Formula  Symmetry  Case  Method  Conductivity effective mass along a at 300 K [m_e]  Conductivity effective mass along the c axis at 300 K [m_e]
HfSiO$_{4}$  I4$_{1}$/amd, No. 141  electrons in the conduction band  PBEsol on HSE06 bands  1.5  12